First-principles data

compound & space group & method & result \\
\hline
FeCo2Ni & Cmme & r2SCAN & worst-axis ρ$_{0λ}$ 9.92 ×10⁻¹⁶ Ω m²; spin polarization P of the electric current 72 % \\
orthorhombic In$_5$La$_2$Ni$_3$ & Cmc2$_1$, #36 & r2SCAN & worst-axis ρ$_{0λ}$ 40.4 ×10⁻¹⁶ Ω m² \\
orthorhombic B$_2$Ru$_5$ScTa$_2$ & Cmmm, #65 & r2SCAN & worst-axis ρ$_{0λ}$ 34.2 ×10⁻¹⁶ Ω m² \\
Ca3LaSn12 & P4/mmm & r2SCAN & worst-axis ρ$_{0λ}$ 17.8 ×10⁻¹⁶ Ω m² \\
tetragonal CuNiPd$_2$ & P4/mmm, #123 & r2SCAN & worst-axis ρ$_{0λ}$ 8.37 ×10⁻¹⁶ Ω m²; spin polarization P of the electric current 27 % \\
orthorhombic GaOSc$_4$Sn & Cmcm, #63 & r2SCAN & worst-axis ρ$_{0λ}$ 70.5 ×10⁻¹⁶ Ω m²; spin polarization P of the electric current 42 % \\
tetragonal NiTaZr$_2$ & P4/mmm, #123 & r2SCAN & worst-axis ρ$_{0λ}$ 16.8 ×10⁻¹⁶ Ω m² \\
trigonal Ge$_2$Ni$_2$Zn & P-3m1, #164 & r2SCAN & worst-axis ρ$_{0λ}$ 17.1 ×10⁻¹⁶ Ω m² \\
monoclinic AlPt$_4$Si$_3$ & Pm, #6 & r2SCAN & worst-axis ρ$_{0λ}$ 26.8 ×10⁻¹⁶ Ω m² \\
orthorhombic AmN$_3$Ta & Pnma, #62 & r2SCAN & worst-axis ρ$_{0λ}$ 67.4 ×10⁻¹⁶ Ω m²; spin polarization P of the electric current 100 % \\
Sr8Mg2Ag & C2/m & r2SCAN & worst-axis ρ$_{0λ}$ 30.6 ×10⁻¹⁶ Ω m² \\
orthorhombic Ru$_5$ZnZr$_6$ & Immm, #71 & r2SCAN & worst-axis ρ$_{0λ}$ 28.5 ×10⁻¹⁶ Ω m² \\
tetragonal As$_5$UY$_4$ & I4/m, #87 & r2SCAN & worst-axis ρ$_{0λ}$ 47.1 ×10⁻¹⁶ Ω m²; spin polarization P of the electric current -14 % \\
orthorhombic CrW$_5$ & Cmmm, #65 & r2SCAN & worst-axis ρ$_{0λ}$ 11.5 ×10⁻¹⁶ Ω m² \\
monoclinic Al$_3$Ga$_2$Mg & C2/m, #12 & r2SCAN & worst-axis ρ$_{0λ}$ 9.13 ×10⁻¹⁶ Ω m² \\
tetragonal P$_2$SnZr$_5$ & I4/mcm, #140 & r2SCAN & worst-axis ρ$_{0λ}$ 22.3 ×10⁻¹⁶ Ω m² \\
rhombohedral SbSe$_3$Sn & R3m, #160 & r2SCAN+rVV10 & worst-axis ρ$_{0λ}$ 23.8 ×10⁻¹⁶ Ω m² \\
monoclinic In$_9$SrZn$_3$ & C2/m, #12 & r2SCAN & worst-axis ρ$_{0λ}$ 15.7 ×10⁻¹⁶ Ω m² \\
orthorhombic Ge$_8$RhSc$_4$ & Pmm2, #25 & r2SCAN & worst-axis ρ$_{0λ}$ 49.0 ×10⁻¹⁶ Ω m² \\
monoclinic Ge$_4$Si$_2$Sr$_3$ & C2/m, #12 & r2SCAN & worst-axis ρ$_{0λ}$ 38.1 ×10⁻¹⁶ Ω m² \\
orthorhombic IrZnZr & Cmcm, #63 & r2SCAN & worst-axis ρ$_{0λ}$ 25.7 ×10⁻¹⁶ Ω m² \\
La2Rh3PtGe4 & P-4m2 & r2SCAN & worst-axis ρ$_{0λ}$ 64.7 ×10⁻¹⁶ Ω m² \\
orthorhombic AlMn$_3$ & Pmmm, #47 & r2SCAN & worst-axis ρ$_{0λ}$ 65.9 ×10⁻¹⁶ Ω m² \\
rhombohedral LiPa$_3$Rb$_4$S$_8$ & R-3m, #166 & r2SCAN+rVV10 & worst-axis ρ$_{0λ}$ 241 ×10⁻¹⁶ Ω m²; spin polarization P of the electric current 100 % \\
orthorhombic In$_2$La$_5$Ru & Pbam, #55 & r2SCAN & worst-axis ρ$_{0λ}$ 32.3 ×10⁻¹⁶ Ω m² \\
PtAg3Au4 & Immm & r2SCAN & worst-axis ρ$_{0λ}$ 16.4 ×10⁻¹⁶ Ω m² \\
tetragonal Ga$_{10}$NiY$_2$ & I4/mmm, #139 & r2SCAN & worst-axis ρ$_{0λ}$ 77.7 ×10⁻¹⁶ Ω m² \\
trigonal Hf$_3$N$_2$ & P-3m1, #164 & r2SCAN & worst-axis ρ$_{0λ}$ 16.0 ×10⁻¹⁶ Ω m² \\
Sc10As3P3 & P-62m & r2SCAN & worst-axis ρ$_{0λ}$ 28.6 ×10⁻¹⁶ Ω m² \\
monoclinic As$_2$La$_6$SnTe$_3$ & C2/m, #12 & r2SCAN+rVV10 & worst-axis ρ$_{0λ}$ 32.6 ×10⁻¹⁶ Ω m² \\
tetragonal BCoInRh$_2$ & P4/mmm, #123 & r2SCAN & worst-axis ρ$_{0λ}$ 33.5 ×10⁻¹⁶ Ω m²; spin polarization P of the electric current -4 % \\
hexagonal RhRu$_3$ & P6$_3$/mmc, #194 & r2SCAN & worst-axis ρ$_{0λ}$ 6.04 ×10⁻¹⁶ Ω m² \\